Calculated properties

Crystal; Space group; Functional; Result
Sn4In2NiPd; P-3m1, No. 164; DFT-PBE; "unit cell volume (8 atoms) 190.7 Å³; volume per atom 23.84 Å³"
InGaAlAs3; Cm; DFT-PBE; "volume of the unit cell 612.7 Å³; number of formula units Z 4"
Pt2B; Pnnm, No. 58; PET-MAD-S 1.6 (machine-learned potential); "unit cell volume 78.80 Å³; number of formula units Z 2"
SrBaF4; P4/mmm, No. 123; MS1; "unit-cell volume 110.0 Å³; number of formula units Z 1; volume per atom 18.33 Å³"
Y3Au2Ga9; Immm; DFT (r2SCAN); unit cell volume (Z = 2) 526.4 Å³
Al4HgCaGe2; R-3m, No. 166; PET-OMat-S (machine-learned potential); "conventional cell volume (hexagonal axes) 518.8 Å³; number of atoms in the cell 24"
Rb2Mo3O10; C2/c; DFT (r2SCAN); "unit cell volume 1059 Å³; number of atoms in the cell 60"
GaIn3N3As; Amm2, No. 38; PET-OMAD-S (machine-learned potential); "volume of the unit cell 274.2 Å³; number of atoms in the cell 16"
GeSc2TiO6; R3, No. 146; DFT (LDA); "conventional cell volume (hexagonal axes) 340.4 Å³; number of atoms in the cell 30; volume per atom 11.35 Å³"
AuSc2Zn; Fm-3m, No. 225; DFT-PBEsol; "cell volume 296.0 Å³; number of formula units Z 4; volume per atom 18.50 Å³"
bcc In; -; PET-OMat-S (machine-learned potential); unit-cell volume (2 atoms) 55.31 Å³
Mg3Rh2Au; Cmmm; DFT (LDA); unit cell volume (12 atoms) 179.2 Å³